DFT results

r2SCAN+rVV10 run on KHgF3(110)/InAs(110) interface, lattice match 2 finished: interfacial work of separation = 1.26 J/m², shortest nearest-neighbor distance across the interface = 2.10 Å, dipole potential step across the interface = 0.225 eV
r2SCAN+rVV10 run on P63/mmc Ru(0001) on Pm-3m LaCd(111) finished: interfacial work of separation = 3.27 J/m², shortest nearest-neighbor distance across the interface = 2.40 Å, Φ(Ru) − Φ(LaCd) = 2.55 eV